At the DFT-r2SCAN level, Rh3RuNi3 in P6_3/m shows a calculated bandgap energy of 0.0 eV.
At the r2SCAN+rVV10 level, InGeSb in P-3m1 shows a calculated bandgap energy of 0.0 eV.
At the r2SCAN+rVV10 level, NaRb3Br4 in Cmmm shows a calculated bandgap energy of 4.7 eV.
At the OFR2 level, WNi3 in P4/mmm shows a calculated bandgap energy of 0.0 eV.